{"formula": "alpha-manganese molybdate", "xc": "r2SCAN+U", "energy of formation [eV/atom]": -2.05, "measured": "formation enthalpy = -284.8 kcal/mol (298 K, solution calorimetry)"}
{"formula": "GeSi5", "sg": "C222", "case": "+3% biaxial strain in the (001) plane, other dimensions held", "xc": "DFT-r2SCAN", "computed smallest direct gap [eV]": 0.667}
{"formula": "theta-alumina", "case": "complex of an Al-site vacancy and N replacing O", "xc": "DFT-HSE06", "remark": "N_O–v_Al(+4) may not be converged; N_O–v_Al can rearrange into a lower defect; the host may rearrange around v_Al(+1)", "binding energy (positive if they attract) (N_O(+3) + v_Al(+1) → N_O–v_Al(+4)) [eV]": 6.42}
{"formula": "hexagonal Ca3SbBO3", "sg": "#194", "case": "H interstitial", "xc": "r2SCAN with HSE06 band edges", "unpaired electrons (charge +1)": 0.00, "unpaired electrons (charge 0)": 1, "unpaired electrons (charge -1)": 0.00}
{"formula": "tetragonal NbPd5Ag2", "sg": "#139", "xc": "DFT-r2SCAN", "volume [Å³/atom]": 15.7}
{"formula": "orthorhombic Cs2CdP2O7", "sg": "#62", "xc": "DFT-r2SCAN", "energy above hull [meV/atom]": 0.0, "cohesive energy [eV/atom]": 4.75, "density [g/cm³]": 4.04}
{"formula": "orthorhombic Cs3BiTe3", "sg": "#62", "xc": "r2SCAN+rVV10", "density [g/cm³]": 4.49, "energy above competing phases [meV/atom]": 27, "cohesive energy [eV/atom]": 2.73}
{"formula": "CuPt-ordered Ga0.5Al0.5As", "sg": "#160", "xc": "r2SCAN with spin–orbit coupling", "r2SCAN gap with the coupling [eV]": 1.24}